When BaCaSn in P4/nmm, No. 129 (evaluated at temperature T = 600 K) is calculated with r²SCAN, the lattice thermal conductivity within one 100 nm grain (a) is 0.93 W/(m K), the lattice thermal conductivity within one 100 nm grain (b) is 0.93 W/(m K) and the lattice thermal conductivity within one 100 nm grain (c) is 0.69 W/(m K).
When RuBi4I2 in I4/m (at 300 K) is calculated with r2SCAN+rVV10, the lattice thermal conductivity within one 100 nm grain (a) is 0.39 W/(m K), the lattice thermal conductivity within one 100 nm grain (b) is 0.39 W/(m K) and the lattice thermal conductivity within one 100 nm grain (c) is 1.3 W/(m K).
When La4VOSe6 in P63mc, No. 186 (evaluated at temperature T = 300 K) is calculated with r²SCAN, the lattice thermal conductivity within one 100 nm grain (a) is 0.60 W/(m K), the lattice thermal conductivity within one 100 nm grain (b) is 0.60 W/(m K) and the lattice thermal conductivity within one 100 nm grain (c) is 0.84 W/(m K).
We ran r²SCAN on Ca2Nb2O7 (calcium pyroniobate) in C2/m, No. 12 (evaluated at temperature T = 600 K) and found that its lattice thermal conductivity within one 100 nm grain (a) is 2.8 W/(m K), its lattice thermal conductivity within one 100 nm grain (b) is 1.9 W/(m K) and its lattice thermal conductivity within one 100 nm grain (c) is 2.1 W/(m K).
When K2PtBr4 (potassium tetrabromoplatinate(II)) in P4/mmm, No. 123 (evaluated at temperature T = 300 K) is calculated with r2SCAN+rVV10, the lattice thermal conductivity within one 100 nm grain (a) is 0.61 W/(m K), the lattice thermal conductivity within one 100 nm grain (b) is 0.61 W/(m K) and the lattice thermal conductivity within one 100 nm grain (c) is 0.47 W/(m K).
We ran r2SCAN+U on CaCrP2O7 in P-1, No. 2 (evaluated at temperature T = 600 K) and found that its lattice thermal conductivity within one 100 nm grain (a) is 1.9 W/(m K), its lattice thermal conductivity within one 100 nm grain (b) is 2.5 W/(m K) and its lattice thermal conductivity within one 100 nm grain (c) is 1.6 W/(m K).
When MnP2O6 (manganese(II) metaphosphate) in C2/c, No. 15 (evaluated at temperature T = 300 K) is calculated with r2SCAN+U, the lattice thermal conductivity within one 100 nm grain (b) is 1.1 W/(m K).
When Ti2TeSe6 in C2/m (at 300 K) is calculated with r2SCAN+rVV10, the lattice thermal conductivity within one 100 nm grain (a) is 1.5 W/(m K), the lattice thermal conductivity within one 100 nm grain (b) is 3.0 W/(m K) and the lattice thermal conductivity within one 100 nm grain (c) is 1.3 W/(m K).
We ran r²SCAN on BaMgSn in Pnma, No. 62 (evaluated at temperature T = 300 K) and found that its lattice thermal conductivity within one 100 nm grain (a) is 1.6 W/(m K), its lattice thermal conductivity within one 100 nm grain (b) is 1.9 W/(m K) and its lattice thermal conductivity within one 100 nm grain (c) is 1.4 W/(m K).
We ran r²SCAN on Sr6HoSc(BO3)6 in R-3, No. 148 (evaluated at temperature T = 600 K) and found that its lattice thermal conductivity within one 100 nm grain (a) is 0.98 W/(m K), its lattice thermal conductivity within one 100 nm grain (b) is 0.98 W/(m K) and its lattice thermal conductivity within one 100 nm grain (c) is 1.1 W/(m K).
When LuScO3 (lutetium scandate) in P63cm, No. 185 (evaluated at temperature T = 300 K) is calculated with r²SCAN, the lattice thermal conductivity within one 100 nm grain (a) is 5.9 W/(m K), the lattice thermal conductivity within one 100 nm grain (b) is 5.9 W/(m K) and the lattice thermal conductivity within one 100 nm grain (c) is 4.2 W/(m K).
We ran r2SCAN+rVV10 on Ba12FeSi3S20 in Pm, No. 6 (evaluated at temperature T = 300 K) and found that its lattice thermal conductivity within one 100 nm grain (a) is 0.76 W/(m K), its lattice thermal conductivity within one 100 nm grain (b) is 0.86 W/(m K) and its lattice thermal conductivity within one 100 nm grain (c) is 0.71 W/(m K).
When LuBiO3 in R3c, No. 161 (evaluated at temperature T = 300 K) is calculated with r²SCAN, the lattice thermal conductivity within one 100 nm grain (a) is 2.5 W/(m K), the lattice thermal conductivity within one 100 nm grain (b) is 2.5 W/(m K) and the lattice thermal conductivity within one 100 nm grain (c) is 2.3 W/(m K).
When NiScGaO4 in Imma, No. 74 (evaluated at temperature T = 600 K) is calculated with r2SCAN+U, the lattice thermal conductivity within one 100 nm grain (a) is 6.5 W/(m K), the lattice thermal conductivity within one 100 nm grain (b) is 8.2 W/(m K) and the lattice thermal conductivity within one 100 nm grain (c) is 6.5 W/(m K).
When Al2TeS2 in I41md, No. 109 (evaluated at temperature T = 600 K) is calculated with r2SCAN+rVV10, the lattice thermal conductivity within one 100 nm grain (a) is 1.5 W/(m K), the lattice thermal conductivity within one 100 nm grain (b) is 1.5 W/(m K) and the lattice thermal conductivity within one 100 nm grain (c) is 1.6 W/(m K).
When LaIrO3 in Pnma, No. 62 (evaluated at temperature T = 300 K) is calculated with r²SCAN, the lattice thermal conductivity within one 100 nm grain (a) is 5.3 W/(m K), the lattice thermal conductivity within one 100 nm grain (b) is 4.4 W/(m K) and the lattice thermal conductivity within one 100 nm grain (c) is 4.3 W/(m K).
We ran r2SCAN+U on AgNiPd2O6 in C2/m, No. 12 (evaluated at temperature T = 300 K) and found that its lattice thermal conductivity within one 100 nm grain (a) is 7.5 W/(m K), its lattice thermal conductivity within one 100 nm grain (b) is 7.7 W/(m K) and its lattice thermal conductivity within one 100 nm grain (c) is 1.6 W/(m K).
We ran r2SCAN+rVV10 on Sr2Ag2SbP in P-6m2, No. 187 (evaluated at temperature T = 600 K) and found that its lattice thermal conductivity within one 100 nm grain (a) is 0.76 W/(m K), its lattice thermal conductivity within one 100 nm grain (b) is 0.76 W/(m K) and its lattice thermal conductivity within one 100 nm grain (c) is 0.46 W/(m K).
When Pr3WO6(BO3) in P63, No. 173 (evaluated at temperature T = 300 K) is calculated with r²SCAN, the lattice thermal conductivity within one 100 nm grain (a) is 1.8 W/(m K), the lattice thermal conductivity within one 100 nm grain (b) is 1.8 W/(m K) and the lattice thermal conductivity within one 100 nm grain (c) is 2.0 W/(m K).
We ran r2SCAN+U on BiMnO(PO4) in P21/c (at 300 K) and found that its lattice thermal conductivity within one 100 nm grain (a) is 1.3 W/(m K), its lattice thermal conductivity within one 100 nm grain (b) is 1.3 W/(m K) and its lattice thermal conductivity within one 100 nm grain (c) is 1.5 W/(m K).
We ran r2SCAN+rVV10 on SrCaCdP2 in Cmc21, No. 36 (evaluated at temperature T = 300 K) and found that its lattice thermal conductivity within one 100 nm grain (a) is 2.5 W/(m K), its lattice thermal conductivity within one 100 nm grain (b) is 1.3 W/(m K) and its lattice thermal conductivity within one 100 nm grain (c) is 1.5 W/(m K).
We ran r²SCAN on Ca3GeO4Cl2 in Pnma (at 300 K) and found that its lattice thermal conductivity within one 100 nm grain (a) is 0.88 W/(m K), its lattice thermal conductivity within one 100 nm grain (b) is 1.5 W/(m K) and its lattice thermal conductivity within one 100 nm grain (c) is 1.2 W/(m K).
When FeAl3 (iron trialuminide) in P42/mnm, No. 136 (evaluated at temperature T = 300 K) is calculated with r²SCAN, the lattice thermal conductivity within one 100 nm grain (a) is 6.0 W/(m K), the lattice thermal conductivity within one 100 nm grain (b) is 6.0 W/(m K) and the lattice thermal conductivity within one 100 nm grain (c) is 4.7 W/(m K).
We ran r²SCAN on Ba3MgIr2O9 in P-3m1 (at 300 K) (remark: metallic, and in good metals electrons carry most of the heat; the lattice part leaves out scattering by electrons, so may be too high) and found that its lattice thermal conductivity within one 100 nm grain (a) is 4.4 W/(m K), its lattice thermal conductivity within one 100 nm grain (b) is 4.4 W/(m K) and its lattice thermal conductivity within one 100 nm grain (c) is 3.7 W/(m K).
When SrVTeO6 in P312, No. 149 (evaluated at temperature T = 300 K) is calculated with r²SCAN, the lattice thermal conductivity within one 100 nm grain (a) is 3.0 W/(m K), the lattice thermal conductivity within one 100 nm grain (b) is 3.0 W/(m K) and the lattice thermal conductivity within one 100 nm grain (c) is 1.8 W/(m K).
We ran r2SCAN+U+rVV10 on Cs2CuMnCl6 in P4/nmm, No. 129 (evaluated at temperature T = 300 K) and found that its lattice thermal conductivity within one 100 nm grain (a) is 0.87 W/(m K), its lattice thermal conductivity within one 100 nm grain (b) is 0.87 W/(m K) and its lattice thermal conductivity within one 100 nm grain (c) is 0.49 W/(m K).
We ran r²SCAN on Ca2AgCuF8 in P-1, No. 2 (evaluated at temperature T = 300 K) and found that its lattice thermal conductivity within one 100 nm grain (a) is 2.3 W/(m K), its lattice thermal conductivity within one 100 nm grain (b) is 2.3 W/(m K) and its lattice thermal conductivity within one 100 nm grain (c) is 2.2 W/(m K).
We ran r²SCAN on BeAl2S4 in I-42m, No. 121 (evaluated at temperature T = 600 K) and found that its lattice thermal conductivity within one 100 nm grain (a) is 7.1 W/(m K), its lattice thermal conductivity within one 100 nm grain (b) is 7.1 W/(m K) and its lattice thermal conductivity within one 100 nm grain (c) is 7.4 W/(m K).
When Hf5Te4 in I4/m, No. 87 (evaluated at temperature T = 600 K) is calculated with r²SCAN (remark: metallic, and in good metals electrons carry most of the heat; by PBEsol, their part is 12 W/(m K) at 300 K; the lattice part leaves out scattering by electrons, so may be too high), the lattice thermal conductivity within one 100 nm grain (a) is 1.2 W/(m K), the lattice thermal conductivity within one 100 nm grain (b) is 1.2 W/(m K) and the lattice thermal conductivity within one 100 nm grain (c) is 1.9 W/(m K).
When BaCuO2 in Cmcm (at 300 K) is calculated with r²SCAN, the lattice thermal conductivity within one 100 nm grain (a) is 2.7 W/(m K), the lattice thermal conductivity within one 100 nm grain (b) is 2.7 W/(m K) and the lattice thermal conductivity within one 100 nm grain (c) is 5.2 W/(m K).
We ran r2SCAN+U on BaCo(PO4)2 in R-3, No. 148 (evaluated at temperature T = 600 K) and found that its lattice thermal conductivity within one 100 nm grain (a) is 3.2 W/(m K), its lattice thermal conductivity within one 100 nm grain (b) is 3.2 W/(m K) and its lattice thermal conductivity within one 100 nm grain (c) is 1.3 W/(m K).